DFT results

## Cr-Ni-Ir compound CrNiIr2 (space group Pmmm, no. 47)
DFT-r2SCAN results
theoretical energy gap including spin-orbit interaction: 0.00 eV

## magnesium zinc tin selenide Mg3Zn12SnSe16 (space group I-43m, no. 217)
r²SCANh results
theoretical energy gap including spin-orbit interaction: 1.26 eV
density: 4.81 g/cm3
signed distance to the hull of all other phases (positive above): 60 meV atom⁻¹

## Y2Rh3Sb (space group P63/mmc)
DFT-HSE06 results
theoretical energy gap including spin-orbit interaction: 0.00 eV

## Cu2Cd0.4Zn0.6GeTe4 (space group I-42m, no. 121), randomly mixed alloy
DFT-HSE06 results
theoretical energy gap including spin-orbit interaction: 0.35 eV
theoretical Eg^dir: 0.61 eV
theoretical Eg bowing factor: 0.04 eV

## Ba2GeIr3O12 (space group R-3m, no. 166)
DFT-r2SCAN results
theoretical energy gap including spin-orbit interaction: 0.00 eV

## rubidium mercury plutonium oxide Rb2HgPuO6 (space group C2/m, no. 12)
DFT-r2SCAN results
theoretical energy gap including spin-orbit interaction: 0.00 eV

## InxGa1−xAs (x = 0.111) (space group F-43m, no. 216), randomly mixed alloy
DFT-HSE06 results
theoretical energy gap including spin-orbit interaction: 1.17 eV
theoretical Eg bowing factor: 0.61 eV

## V3Ag2SbS6 (space group Amm2, no. 38)
DFT-r2SCAN results
theoretical energy gap including spin-orbit interaction: 0.00 eV

## hafnium zirconium antimonide HfZr2Sb2 (space group P4/mbm, no. 127)
DFT-r2SCAN results
theoretical energy gap including spin-orbit interaction: 0.00 eV

## lead titanium oxide Pb5Ti5O14 (space group P1, no. 1)
r²SCAN+U results
theoretical energy gap including spin-orbit interaction: 0.96 eV

## BP1−xAsx (x = 0.754) (space group F-43m, no. 216), randomly mixed alloy
DFT-HSE06 results
theoretical energy gap including spin-orbit interaction: 1.78 eV
theoretical Eg bowing factor: 0.18 eV

## potassium indium neptunium selenide K4InNp3Se8 (space group R-3m, no. 166)
r²SCAN+rVV10 results
theoretical energy gap including spin-orbit interaction: 0.00 eV

## Pu5Os3 (space group I4/mcm)
DFT-r2SCAN results
theoretical energy gap including spin-orbit interaction: 0.00 eV

## La3PTe2 (space group C2/m, no. 12)
DFT-HSE06 results
theoretical energy gap including spin-orbit interaction: 0.00 eV

## CdS1−xSex (x = 0.75) (space group P63mc, no. 186), randomly mixed alloy
DFT-HSE06 results
theoretical energy gap including spin-orbit interaction: 1.61 eV
theoretical Eg bowing factor: 0.19 eV
band gap bowing with SOC: 0.24 eV

## NbTi3AlCa5Si5O25 (space group P-1, no. 2)
DFT-HSE06 results
theoretical energy gap including spin-orbit interaction: 4.66 eV

## barium platinum bismuth arsenide BaPt2BiAs (space group P21/m, no. 11)
DFT-r2SCAN results
theoretical energy gap including spin-orbit interaction: 0.00 eV

## francium indium telluride FrInTe (space group Cmcm, no. 63)
DFT-HSE06 results
theoretical energy gap including spin-orbit interaction: 0.00 eV

## Hg5TeS4 (space group P3m1, no. 156)
DFT-HSE06 results
theoretical energy gap including spin-orbit interaction: 0.00 eV

## Pd6PtAg5 (space group Immm)
DFT-r2SCAN results
theoretical energy gap including spin-orbit interaction: 0.00 eV

## W2TiMnLi4O12 (space group P1, no. 1)
DFT-HSE06 results
theoretical energy gap including spin-orbit interaction: 2.95 eV

## ZrIrP (space group P21/m)
DFT-HSE06 results
theoretical energy gap including spin-orbit interaction: 0.00 eV

## thorium iron boride Th2FeB10 (space group Pbam, no. 55)
DFT-r2SCAN results
theoretical energy gap including spin-orbit interaction: 0.00 eV

## Ti-Ir-Sn compound Ti3Ir2Sn3 (space group P-62m, no. 189)
DFT-r2SCAN results
theoretical energy gap including spin-orbit interaction: 0.00 eV